## cubic Hg$_{3}$MgSe$_{4}$ (P$\bar{4}$3m, no. 215), cerium substituting for mercury, Δμ at the growth limit of lowest defect ΔH$_{f}$
r²SCAN+rVV10 with HSE06 band edges results
remark: further charges may be stable
formation energy (E$_{F}$ = E$_{g}$/2): 0.87 eV

## tellurium-I, substitutional oxygen impurity, Δμ at the growth limit of lowest defect ΔH$_{f}$
r²SCAN+rVV10 with HSE06 band edges results
formation energy (E$_{F}$ = E$_{g}$/2): 1.43 eV

## monoclinic ZrCaNa$_{2}$Si$_{2}$O$_{7}$F$_{2}$ (P2$_{1}$/c, no. 14), lanthanum substituting for calcium, Δμ at the growth limit of lowest defect ΔH$_{f}$
r²SCAN with HSE06 band edges results
remark: further charges may be stable
formation energy (E$_{F}$ = E$_{g}$/2): -0.93 eV

## orthorhombic LiSi$_{2}$N$_{3}$ (Cmc2$_{1}$, no. 36), silicon-on-nitrogen antisite defect, 4a site (0, 0.23, 0.57), most favorable growth conditions for the defect
r²SCAN with HSE06 band edges results
remark: further charges may be stable
formation energy (E$_{F}$ = E$_{g}$/2): 4.81 eV

## KNaSmTaO5 (P4/nmm), K vacancy, in the growth that favours it most
r²SCAN with HSE06 band edges results
remark: further charges may be stable
formation energy (E$_{F}$ = E$_{g}$/2): 0.05 eV

## triclinic Zr$_{2}$ON$_{2}$ (P1, no. 1), nitrogen self-interstitial, Δμ at the growth limit of lowest defect ΔH$_{f}$
r²SCAN with HSE06 band edges results
remark: further charges may be stable
formation energy (E$_{F}$ = E$_{g}$/2): 3.51 eV

## orthorhombic Nb$_{2}$O$_{14}$S$_{3}$ (Pna2$_{1}$, no. 33), vacant oxygen site, 4a site (0.12, 0.65, 0.23), most favorable growth conditions for the defect
r²SCAN with HSE06 band edges results
formation energy (E$_{F}$ = E$_{g}$/2): 1.12 eV

## tetragonal Ga$_{2}$SbAs (I$\bar{4}$2d, no. 122), silicon substituting for gallium, Δμ at the growth limit of lowest defect ΔH$_{f}$
r²SCAN+rVV10 with HSE06 band edges results
formation energy (E$_{F}$ = E$_{g}$/2): 0.72 eV